Simulation summary

formula & space group & functional & remark & result \\
\hline
AlTlAs₂ & P4/mmm & r²SCAN & - & unit cell volume 89.90 Å³; number of formula units Z 1 \\
BAs & P6̄m2 & GFN1-xTB (tight binding) & - & unit-cell volume (Z = 2) 69.37 Å³ \\
BP & P6₃/mmc & GFN1-xTB (tight binding) & doubtful: it relaxed to a cell whose proportions differ from the given one's by over 8% & conventional cell volume 42.63 Å³; number of atoms in the cell 4 \\
Ir₃Nb & R3̄m & GGA-PBEsol & - & cell volume (hexagonal axes) 175.4 Å³; number of atoms in the cell 12 \\
LaAg2Al2 & I4/mmm & r²SCAN & - & unit cell volume 214.7 Å³; number of atoms in the cell 10 \\
NaSbI₄ & P2/c & r2SCAN+rVV10 & - & conventional cell volume (Z = 2) 468.7 Å³ \\
RhSr₂BaO₅ & Immm & GGA-PBEsol & doubtful & volume of the conventional unit cell (18 atoms) 264.5 Å³ \\
CaMg2Te3 & Cmcm & r²SCAN & - & unit cell volume (Z = 4) 824.1 Å³; volume per atom 34.34 Å³ \\
GeB & Iba2 & GGA-PBEsol & - & unit cell volume 206.4 Å³; number of formula units Z 8 \\
InNaSe₂ & R3̄m & r²SCAN & - & volume of the unit cell (hexagonal axes, 12 atoms) 289.1 Å³ \\
Au₈ZrMg₇ & Pm3̄m & r²SCAN & - & volume of the unit cell 287.0 Å³; number of formula units Z 1 \\
Sr8AuN4 & R-3m & GGA-PBEsol & - & volume of the unit cell (hexagonal axes) 1080 Å³; number of atoms in the cell 39 \\
Ti₈Fe₄GdCa₂NaO₂₄ & Pm & r2SCAN+U & - & unit cell volume (Z = 1) 427.2 Å³ \\
CdK₆Te₄ & P6₃mc & PET-MAD-S 1.6 (machine-learned potential) & - & volume of the conventional unit cell (Z = 2) 882.8 Å³ \\
InGa₃AsBi₃ & Amm2 & r²SCAN & - & volume of the unit cell (16 atoms) 497.2 Å³ \\
Hf₂AlO₃ & P1 & r²SCAN & - & unit-cell volume 936.7 Å³; number of formula units Z 12; volume per atom 13.01 Å³ \\
Sc₃N₂S & P3̄m1 & r²SCAN & - & cell volume V (6 atoms) 79.74 Å³ \\
Au₂RhSc & P4/mmm & PET-MAD-S 1.6 (machine-learned potential) & - & volume of the unit cell (4 atoms) 66.66 Å³; volume per atom 16.67 Å³ \\
Cu2CoSnSe4 & I-42m & PET-OMat-S (machine-learned potential) & - & volume of the conventional unit cell (Z = 2) 371.6 Å³; volume per atom 23.22 Å³ \\
Ruddlesden-Popper SnBa₂O₄ & - & PET-MAD-S 1.6 (machine-learned potential) & - & cell volume V (14 atoms) 230.2 Å³; volume per atom 16.44 Å³ \\
Pd₆MnSb & P4/mmm & r²SCAN & - & unit cell volume (Z = 1) 124.6 Å³; volume per atom 15.58 Å³ \\
AgYSi & P6̄2m & r²SCAN & - & volume of the conventional unit cell (9 atoms) 180.0 Å³ \\
Co3Mn2Pd2Ni & P-4m2 & GGA-PBEsol & - & unit cell volume (Z = 1) 96.50 Å³ \\
InBPAs & Pm & GGA-PBEsol & - & volume of the unit cell 150.1 Å³; number of formula units Z 2; volume per atom 18.76 Å³ \\
MoNbS₄ & Cm & GFN1-xTB (tight binding) & doubtful: it relaxed to a cell whose proportions differ from the given one's by over 8% & unit-cell volume 198.4 Å³; number of formula units Z 2 \\
Ni₅Co₆Lu₅ & Imm2 & r²SCAN & - & volume of the unit cell 1380 Å³; number of atoms in the cell 96 \\
HfSiC₂ & P4̄m2 & rSCAN & - & unit cell volume (Z = 1) 52.26 Å³ \\
siderite (FeCO₃) & R3̄c & GGA-PBEsol & - & cell volume V (hexagonal axes, Z = 6) 281.7 Å³ \\
Zn₂AgAuNa₂ & P6̄m2 & SevenNet-l3i5 (machine-learned potential) & doubtful: it relaxed to a cell whose proportions differ from the given one's by over 8% & unit cell volume 116.1 Å³; number of formula units Z 1 \\
NiMg₄Cu₄O₉ & Imm2 & HSE & - & unit cell volume (Z = 2) 348.5 Å³; volume per atom 9.680 Å³ \\
RhNb & P2/m & GGA-PBEsol & - & conventional cell volume 92.18 Å³; number of formula units Z 3 \\
AuPt & P6̄m2 & EAM (force field) & - & unit cell volume (2 atoms) 32.18 Å³ \\